DFT results

monoclinic AlAs2Ga in Cm / r²SCAN / cell volume V 548.0 Å³ / number of formula units Z 6
tetragonal AlCl5Cs2 in P4/mmm / PET-MAD-S 1.6 (machine-learned potential) / cell volume V 269.6 Å³ / number of formula units Z 1
orthorhombic O4SiTi in Cmmm / GGA-PBEsol / cell volume V 109.7 Å³ / number of formula units Z 2 / volume per atom 9.141 Å³
Be3CdZn2Te6 in P3m1 / DFT-LDA / cell volume V (Z = 1) 299.1 Å³
monoclinic LaLuNb2O8 in Cm / MACE-MPA-0 (machine-learned potential) / cell volume V (Z = 2) 331.4 Å³
trigonal Co2Mg2O9Ta2 in P-3c1 / PBE+U / cell volume V (30 atoms) 333.6 Å³ / volume per atom 11.12 Å³
Y2VMnC3 in C2/m / r²SCAN / cell volume V (Z = 4) 389.5 Å³ / volume per atom 13.91 Å³
rhombohedral NaO2Tb in R-3m / r²SCAN / cell volume V (hexagonal axes) 167.5 Å³ / number of atoms in the cell 12 / volume per atom 13.96 Å³
trigonal AlInN3Sc in P3m1 / DFT-LDA / cell volume V 63.12 Å³ / number of atoms in the cell 6
tetragonal Te4Y3 in I4/mmm / r2SCAN+rVV10 / cell volume V (14 atoms) 453.2 Å³
monoclinic AlAs4BGa4Sb2 in Cm / GGA-PBEsol / cell volume V (Z = 2) 545.8 Å³
orthorhombic F4ITl in Immm / r2SCAN+rVV10 / cell volume V (Z = 4) 440.6 Å³
hexagonal Ag2Al3Ba in P6/mmm / r²SCAN / cell volume V (Z = 1) 129.4 Å³
hexagonal SeZn / PBE+D3(BJ) / cell volume V 90.29 Å³ / number of formula units Z 2 / volume per atom 22.57 Å³
TiSi in Cmmm / revPBE / cell volume V (Z = 2) 59.29 Å³ / volume per atom 14.82 Å³
NiPtS2Br2 in R-3m / r2SCAN+rVV10 / cell volume V (hexagonal axes, Z = 3) 382.0 Å³ / volume per atom 21.22 Å³